Simulation summary

LaIr3Sn2 (P6/mmm, no. 191) by DFT (r2SCAN) -> volume of the conventional unit cell 121.0 Å³, number of formula units Z 1
Hf3V2N5 (R-3m, no. 166) by SevenNet-0 (machine-learned potential) -> unit cell volume (hexagonal axes, Z = 3) 309.7 Å³, volume per atom 10.32 Å³
GdNbSiN4 (Ama2) by r2SCAN+rVV10 -> unit-cell volume 357.3 Å³, number of formula units Z 4
NaAgTe (Pnma) by DFT (PBE) -> unit-cell volume (12 atoms) 309.8 Å³
TaRhCo4 (F-43m) by optB86b-vdW -> unit-cell volume 289.8 Å³, number of atoms in the cell 24
LuZr4Pb3Se (P-31m, no. 162) by DFT (r2SCAN) -> unit-cell volume 412.6 Å³, number of atoms in the cell 18, volume per atom 22.92 Å³
gray arsenic by rev-vdW-DF2 -> unit cell volume (hexagonal axes, 6 atoms) 131.7 Å³
Ta9Co2S6 (P-62m) by SevenNet-l3i5 (machine-learned potential) -> conventional cell volume (17 atoms) 307.9 Å³, volume per atom 18.11 Å³
CuZn4 (Cm, no. 8) by DFT (r2SCAN) -> unit cell volume (Z = 2) 143.7 Å³, volume per atom 14.37 Å³
fluorite-type cobalt disilicide (Fm-3m, no. 225) by PET-OMAD-S (machine-learned potential) -> cell volume (12 atoms) 150.0 Å³
CsCl-type MnRh by HSEsol -> unit cell volume 27.84 Å³, number of atoms in the cell 2, volume per atom 13.92 Å³
TaNbO4 (Cmmm, no. 65) by DFT (PBE) -> unit cell volume 144.0 Å³, number of formula units Z 2, volume per atom 12.00 Å³
ordered Hg0.5Cd0.5S (P3m1, no. 156) by DFT (r2SCAN) -> volume of the conventional unit cell (4 atoms) 102.9 Å³
Nb2V5Cu3 (P21/m, no. 11) by DFT (r2SCAN) -> cell volume (40 atoms) 552.4 Å³
cobalt monoaluminide (P63/mmc, no. 194) by SevenNet-0 (machine-learned potential) -> volume of the conventional unit cell (4 atoms) 51.40 Å³, volume per atom 12.85 Å³
In2CS (R3m) by DFT (PBE) -> volume of the conventional unit cell (hexagonal axes, Z = 3) 257.4 Å³